SrCd2Sb2 in P-3m1 / r²SCAN+rVV10 / volume of the conventional unit cell (Z = 1) 151.1 Å³